SCAN predicts that Cs2Y2S3Te [P3m1] has a unit cell volume of 249.8 Å³, a number of atoms in the cell of 8 and a volume per atom of 31.22 Å³. DFT-PBE gives AlBF6 [Fm-3m] a cell volume V (Z = 4) of 326.4 Å³. r2SCAN+rVV10 gives ordered InSb0.25As0.75 [P-43m] a unit cell volume of 237.8 Å³ and a number of atoms in the cell of 8. DFT-PBEsol predicts that ScPtRhZn [I-4m2] has a unit cell volume (8 atoms) of 119.2 Å³ and a volume per atom of 14.90 Å³. MACE-MPA-0+D3(BJ) (machine-learned potential) gives CdI2-type HfSe2 a unit cell volume of 71.74 Å³ and a number of atoms in the cell of 3. PET-OMat-S (machine-learned potential) gives Ca2YS3 [P-3m1] a cell volume (Z = 1) of 134.3 Å³. DFT (LDA) predicts that niggliite (PtSn) has a conventional cell volume of 78.20 Å³, a number of atoms in the cell of 4 and a volume per atom of 19.55 Å³. DFT-PBEsol gives Mn2CoNiGe2 [P-6m2] a unit cell volume (Z = 1) of 71.50 Å³. DFT (r2SCAN) predicts that YSc4InN6 [P3m1] has a cell volume (12 atoms) of 145.4 Å³. DFT-PBEsol gives TiNi2Al3 [P-3m1] a unit cell volume (6 atoms) of 79.77 Å³. hybrid DFT (HSE06) gives Nb3Te [Pm-3n] a volume of the unit cell (8 atoms) of 143.1 Å³. DFT (r2SCAN) gives CsCl-type LiAg [Pm-3m] a unit cell volume of 31.04 Å³ and a number of atoms in the cell of 2. DFT (r2SCAN) predicts that Ba2Pd2Pb [C2/c] has a volume of the unit cell of 576.0 Å³ and a number of formula units Z of 4. DFT (r2SCAN) predicts that YIr2P2 [C2] has a conventional cell volume of 530.7 Å³ and a number of atoms in the cell of 30. DFT-PBE predicts that schreibersite (Fe2NiP) has a conventional cell volume (Z = 8) of 352.0 Å³. SevenNet-0 (machine-learned potential) predicts that Au5In [P-62m] (remark: doubtful: it relaxed to a cell whose proportions differ from the given one's by over 8%) has a volume of the conventional unit cell (6 atoms) of 113.0 Å³.